Simulation summary

H at the O position in glassy Sr₀.₂Ti₀.₂O₀.₆ was studied in HSE06 (remark: this method failed its lab check; a learned potential made the glass), where its standard deviation of the thermodynamic transition level ε(+1/0) with respect to the VBM, over sites equals 0.15 eV.

Within r²SCAN, Ti₆NS₂ (C2/m, #12) is found to have an elastic stiffness C11 of 185 GPa, an elastic stiffness C12 of 137 GPa, an elastic stiffness C13 of 133 GPa, an elastic stiffness C22 of 298 GPa, an elastic stiffness C23 of 103 GPa and an elastic stiffness C33 of 298 GPa.

Within r²SCAN shifted to the HSE06 gap, RbV2O4(IO3)3 (Ima2) is found to have a calculated optical absorption onset relative to E_g of 0.06 eV, an absorption threshold for vertical transitions at α = 10 μm⁻¹ of 3.22 eV, a direct absorption coefficient at 589 nm of 0.00 per μm and an ideal solar cell efficiency η (thickness L = 0.5 μm, direct absorption) of 7.3 %.

HfTiSbAs (P6̄m2, #187) was studied in r²SCAN, where its enthalpy of formation equals -0.88 eV atom⁻¹.

Within r²SCAN+rVV10, NaPaSe₂S (Cmcm, #63) is found to have an energy above the ground-state hull of 42 meV/atom, a cohesive energy of 4.85 eV atom⁻¹, a mass per unit volume of 5.65 g cm⁻³ and a heat of formation with spin-orbit effects included of -1.569 eV atom⁻¹.

Zn₂SnSb₃ (Cc, #9) was studied in r²SCAN+rVV10, where its Zn 3d partial density of states at the Fermi level per eV per Zn atom equals 0.027, its Sn 5s partial density of states at the Fermi level per eV per Sn atom equals 0.011, its Sn 5p partial density of states at the Fermi level per eV per Sn atom equals 0.13, its Sb 5s partial density of states at the Fermi level per eV per Sb atom equals 0.013 and its Sb 5p partial density of states at the Fermi level per eV per Sb atom equals 0.64.

Mg at the Y position in 2H delafossite YCuO₂ was studied in r²SCAN with HSE06 band edges (remark: further charges may be stable), where its ZPL of the conduction-band-to-defect transition (initial charge state 0) equals 3.23 eV, its relaxation energy for electron capture in charge state 0 equals 0.56 eV, its average vibrational quantum for electron capture by a centre of charge 0 equals 58 meV, its lower limit on the Huang–Rhys factor for electron capture by a center of charge 0 equals 9.8, its classical barrier for nonradiative electron capture in the 0 charge state equals 3.15 eV and its luminescence band maximum for radiative capture of an electron by the defect with charge 0 equals 2.66 eV.

Within r²SCAN+rVV10, Sr₃CaS₄ (P4/mmm, #123) (at T = 600 K) is found to have a median phonon mean free path for heat conduction of 22 nm, a median heat-carrier speed of 2.8 km s⁻¹ and a τ_median of heat-conducting phonons of 7.7 ps.

Within HISS, ZrRuPdGa (F4̄3m, #216) is found to have a mean atomic volume of 15.7 Å^3/atom.

monolayer PtS2 on Nb(100) was studied in r²SCAN+rVV10 with HSE06 band edges (remark: the sheet didn't stay whole; this method failed a lab check: a barrier's change between two contacts, against spectra), where its electron barrier height equals 2.111 eV and its hole barrier height equals 0.539 eV.

Within HSE06, the (100) facet of Ba₆Fe₈S₁₅ (I4/m, #87) (top layer S, then half a layer of Ba, 2 S and 2 Fe, from the bulk band edges) is found to have a surface electron affinity of 3.25 eV.

Within r²SCAN, the 193Ir Mössbauer spectrum of Co4IrGa5 (P4/mmm) is found to have a δ_IS (Ir, rel. to Ir metal) of -1.03 mm/s.

Within r²SCAN+rVV10, Pbam Ru5Si3(010) on R-3m Sb(01-15) is found to have an ideal work of separation of 1.83 J/m², a shortest interatomic distance across the interface of 2.50 Å and a ΔΦ (Ru₅Si₃ relative to Sb) of 0.64 eV.

K₃NaVCl₆ (R3̄c, #167) was studied in r²SCAN+U+rVV10, where its electron eff. mass (ab plane) equals 16 m_0 and its electron effective mass along the c axis equals 17 m_0.

MnIn2Cl4 (Pbam) was studied in r²SCAN+U+rVV10, where its energy above the ground-state hull equals 8 meV/atom and its mass per unit volume equals 3.85 g cm⁻³.

Within r²SCAN, interstitial Cu in amorphous La2Hf2O7 (mean over sites, Fermi level at the valence band's top, against fcc Cu) (remark: the same calculation in HSE06 failed its lab check; a learned potential made the glass) is found to have a defect formation enthalpy in charge state +3 of -2.35 eV, a defect formation enthalpy in charge state +2 of -2.07 eV, a defect formation enthalpy in charge state +1 of -1.01 eV, a defect formation enthalpy in charge state 0 of 2.85 eV and a defect formation enthalpy in charge state -1 of 5.78 eV.

Hf₃Zr₂Ni₂ (C2/m, #12) was studied in r²SCAN (remark: metallic, and in good metals electrons carry most of the heat), where its Pugh's ratio B/G equals 2.78, its longitudinal acoustic velocity equals 4.21 km s⁻¹, its transverse acoustic velocity equals 2.08 km s⁻¹, its Debye sound velocity v_D equals 2.33 km s⁻¹, its θ_D equals 259 K and its minimum lattice thermal conductivity κ_min equals 0.65 W m⁻¹ K⁻¹.

Within HSE06, a (110)-oriented film of Fe₄IrAl₅ (about 8 Å thick, with gallium in place of the outermost aluminum) is found to have a density of states within about 0.2 eV of the Fermi energy of 0.238 states/eV per atom, a near-E_F spin polarization of 15.34 % and a largest on-site spin moment of 2.924 μ_B.

Within r²SCAN, half-Heusler FeZrTe is found to have a highest linear electro-optical (Pockels) coefficient of 2.05 pm/V, a maximum electro-optic figure of merit n³r of 165 pm/V, a maximum electro-optic figure of merit n³r/ε (ε along the field) of 4.83 pm/V and an index of refraction (n) of 4.314.

CuSb₂Xe₄F₂₀ (I4̄, #82) was studied in r²SCAN+rVV10 (remark: without LO-TO splitting), where its ω_max(Γ) equals 656 cm-1.

F at the O position in scheelite-type CaMoO₄ (growth conditions most conducive to defect formation) was studied in r²SCAN with HSE06 band edges (remark: further charges may be stable), where its formation energy (charge +1, Fermi level at VBM) equals -2.25 eV and its formation energy (charge 0, Fermi level at VBM) equals 1.31 eV.

NaLiLu2F8 (Cmcm) was studied in HSE06, where its calculated minimum direct band gap equals 9.54 eV, its calculated energy gap including spin-orbit interaction equals 9.48 eV and its calculated min. direct gap (incl. SOC) equals 9.48 eV.

A neutral Mo antisite on the Ta site (next to 8 W) in Ta₃W₃Mo₂ (P1̄, #2) (cell size N_atoms = 32) was studied in BEEF-vdW, where its density of states within about 0.4 eV of the Fermi energy equals 0.504 states/eV per atom.

Within r²SCAN+rVV10, Sn₂Se₃ (Pnma, #62) is found to have an average Bader volume per Sn atom of 22.4 Å³ and an average Bader volume per Se atom of 31.6 Å³.

Within r²SCAN, Zr₃Cr₂Ga₆ (Pmmn, #59) is found to have a G of 72.8 GPa, an E-modulus of 178 GPa, a Poisson's ratio σ of 0.22, a mass per unit volume of 7.02 g cm⁻³, a hydrostatic bulk modulus of 107 GPa and a universal anisotropy index A^U of 0.07.

Within r²SCAN+rVV10, Rb₂Pu₂SnSe₆ (C2/m, #12) is found to have a net spin moment of 0.91 μB per atom.

Within r²SCAN, HfZr₂ (Cmcm, #63) (remark: metallic, and in good metals electrons carry most of the heat) is found to have a Pugh's ratio B/G of 2.10, a longitudinal acoustic velocity of 4.36 km s⁻¹, a transverse acoustic velocity of 2.35 km s⁻¹, a Debye sound velocity v_D of 2.63 km s⁻¹, a θ_D of 274 K and a minimum lattice thermal conductivity κ_min of 0.62 W m⁻¹ K⁻¹.

LaRu₂GeAs (I4mm, #107) was studied in r²SCAN, where its n(Ge 4s) per atom summed over filled states equals 1.3, its Ge 4s-band center vs. E_F (occupied states) equals -9.34 eV, its n(Ge 4p) per atom summed over filled states equals 2.6, its Ge 4p-band center vs. E_F (occupied states) equals -3.60 eV, its n(As 4s) per atom summed over filled states equals 1.5 and its As 4s-band center vs. E_F (occupied states) equals -12.19 eV.

Within r²SCAN+U, CaCrO(PO4) (C2/c) (at 600 K) is found to have an ω at 50% κ_ph accumulation of 138 cm-1 and an ω at 90% κ_ph accumulation of 714 cm-1.

Within GFN1-xTB (tight binding), Si (Ia3̄, #206) (+3% uniaxial strain parallel to [110]) is found to have an elastic strain energy of 5.553 meV/atom and an applied uniaxial stress (σ > 0 for tension) of 2.882 GPa.

BaMgCu (I4/mmm, #139) was studied in r²SCAN, where its magnitude of C_Q(Mg) equals 5.52 MHz, its highest Mg NQR frequency equals 1.60 MHz, its principal component of the electric field gradient at the copper site equals -0.21 ×10²¹ V/m², its asymmetry parameter of the electric field gradient at Cu equals 0.00, its magnitude of C_Q(Cu) equals 1.13 MHz and its highest Cu NQR frequency equals 0.565 MHz.

Ni at the Sn position in BaSnF₆ (R3̄, #148) was studied in HSE06, where its (2−/4−) level relative to the valence band maximum equals 7.15 eV and its (2−/4−) level's depth below the conduction band minimum equals 0.69 eV.